DFT results

BiSe<sub>2</sub> (bismuth diselenide) (C2/m), -0.75% equibiaxial strain in (001) by r2SCAN+D3(BJ) => largest Se–ligand distance in the first coordination shell 2.946 Å, strain along the (001) plane normal 0.642 %
Mg2HgZnSe3S (Cm), at 1.5 GPa by HSE06 hybrid DFT => largest Se–ligand distance in the first coordination shell 2.663 Å, ΔV/V<sub>0</sub> -2.556 %
CdHg<sub>2</sub>S<sub>2</sub>Se (Cmc2<sub>1</sub>) by HSE06 hybrid DFT => largest Se–ligand distance in the first coordination shell 2.671 Å
AgSe2O5 (C2/c), -4.5% biaxial strain in the (001) plane by r2SCAN+D3(BJ) => largest Se–ligand distance in the first coordination shell 1.835 Å, strain along the (001) plane normal 6.097 %